DFT results

formula	symmetry	theory	result
LaBi3As4	Pm-3m	r²SCAN+rVV10	volume of the conventional unit cell 220.4 Å³; number of formula units Z 1
ordered Mo0.5W0.5C	P-3m1	GGA-PBEsol	volume of the conventional unit cell 41.24 Å³; number of atoms in the cell 4
ordered Sr0.5Ca0.5Cl2	P4/mmm	rVV10	volume of the conventional unit cell 160.1 Å³; number of atoms in the cell 6
LiZn2ScS4	R3m	r²SCAN	volume of the conventional unit cell (hexagonal axes) 475.0 Å³; number of atoms in the cell 24